BaCrS2 (P4/nmm, No. 129), barium–chromium anti-site defect pair, charge: 0
functional: DFT (r2SCAN)
remark: ends as another defect, in which an exchanged atom lies far from the site that it was given
site-exchange energy for two neighboring atoms: 4.23 eV

Zr3Ta2C5 (R-3m, No. 166), tantalum–zirconium anti-site defect pair, charge: 0
functional: DFT (r2SCAN)
site-exchange energy for two neighboring atoms: 0.04 eV

Ca2B2O5 (P2_1/c, No. 14), boron–calcium anti-site defect pair, charge: 0
functional: DFT (r2SCAN)
remark: ends as another defect, in which an exchanged atom lies far from the site that it was given
site-exchange energy for two neighboring atoms: 4.31 eV

MgZnS2 (P-4m2, No. 115), magnesium–zinc anti-site defect pair, charge: 0
functional: DFT (r2SCAN)
site-exchange energy for two neighboring atoms: -0.05 eV

SrMg3SiN4 (I41/a), Mg and Si on each other's sites, charge: 0
functional: DFT (r2SCAN)
site-exchange energy for two neighboring atoms: 1.21 eV

Zr6Ru7Ga16 (Fm-3m, No. 225), gallium–zirconium anti-site defect pair, charge: 0
functional: DFT (r2SCAN)
remark: ends as another defect, in which an exchanged atom lies far from the site that it was given
site-exchange energy for two neighboring atoms: -1.34 eV

Pt2Si (I4/mmm), Pt and Si on each other's sites, charge: 0
functional: DFT (r2SCAN)
site-exchange energy for two neighboring atoms: 4.13 eV

γ-GaSe, gallium–selenium anti-site defect pair, charge: 0
functional: r2SCAN+rVV10
site-exchange energy for two neighboring atoms: 4.00 eV

YB12 (Fm-3m, No. 225), boron–yttrium anti-site defect pair, charge: 0
functional: DFT (r2SCAN)
remark: ends as another defect, in which an exchanged atom lies far from the site that it was given
site-exchange energy for two neighboring atoms: 9.43 eV

Ca2MgZn5 (Cmcm, No. 63), magnesium–zinc anti-site defect pair, charge: 0
functional: DFT (r2SCAN)
site-exchange energy for two neighboring atoms: -0.53 eV

ZnMo2O4 (Fd-3m, No. 227), molybdenum–zinc anti-site defect pair, charge: 0
functional: r2SCAN+U
site-exchange energy for two neighboring atoms: 2.24 eV

beta-ZnP2 (P21/c), P and Zn on each other's sites, charge: 0
functional: DFT (r2SCAN)
site-exchange energy for two neighboring atoms: 2.70 eV